Computed values

With r2SCAN with HSE06 band edges, we obtain for antisite Ca on the Mg sublattice in Mg₃CaSiN₄ [I4₁/a] (site (0.01, 0.38, 0.32), multiplicity 16, Wyckoff letter f) a no-phonon line energy for electron trapping by the defect in charge state +1 of 3.25 eV, a reorganization energy for electron capture by the q = +1 defect of 0.71 eV, a ⟨ħω⟩ (e⁻ capture, initial q = +1) of 69 meV, a lower bound to the Huang-Rhys S factor for electron capture at a centre in charge state +1 of 10.3, a classical nonradiative multiphonon (NMP) barrier for electron capture in charge state +1 of 2.26 eV and an emission peak energy for radiative electron capture in charge state +1 of 2.54 eV.